r²SCAN predicts that monoclinic Au3CuCa3 (C2/m) has a unit cell volume of 651.6 Å³ and a number of atoms in the cell of 28.
r²SCAN predicts that orthorhombic Co2GdAsN (Cmcm) has a volume of the conventional unit cell of 270.8 Å³ and a number of formula units Z of 4.
r²SCAN predicts that tetragonal Rh3W (I4/mmm) has a cell volume V of 225.5 Å³ and a number of atoms in the cell of 16.
r²SCAN gives GdCo2 (Fd-3m) a cell volume of 375.1 Å³ and a number of atoms in the cell of 24.
r²SCAN+rVV10 predicts that rhombohedral ZrB (R-3m) has a cell volume (hexagonal axes, 12 atoms) of 165.8 Å³.
PBE+D3(BJ) gives rhombohedral Sn2TiSe6 (R-3) a unit-cell volume (hexagonal axes) of 644.9 Å³, a number of formula units Z of 3 and a volume per atom of 23.89 Å³.
GGA-PBEsol gives Sr2TiRuO6 (Fm-3m) a unit cell volume (Z = 4) of 472.9 Å³ and a volume per atom of 11.82 Å³.
r²SCAN predicts that monoclinic TiPd2PbO5 (P21/c) has a unit-cell volume of 469.4 Å³ and a number of formula units Z of 4.